Simulation summary

Q: What does r2SCAN give for calcium rhodium germanide (CaRh2Ge2) [I4/mmm, no. 139]?
A: The zz component of the Ca electric-field-gradient tensor in its principal axis system is -2.03 ×10²¹ V/m², the Ca-site field-gradient asymmetry parameter is 0.00, the magnitude of the Ca quadrupole coupling constant is 2.00 MHz, the maximum calcium nuclear quadrupole resonance (NQR) frequency is 0.429 MHz, the zz component of the Rh electric-field-gradient tensor in its principal axis system is -0.26 ×10²¹ V/m² and the Rh-site field-gradient asymmetry parameter is 0.00.

Task: estimate the r2SCAN shifted to the HSE06 gap result for lithium calcium osmium oxide (LiCa3OsO6) [R-3c, no. 167].
Answer: calculated offset of the absorption onset above the band gap 0.00 eV, photon energy at which the direct absorption coefficient reaches 10 μm⁻¹ 2.84 eV, α_dir(589 nm) 0.00 per μm and limiting efficiency of a 0.5-micrometre-thick solar cell based on the direct absorption spectrum 6.9 %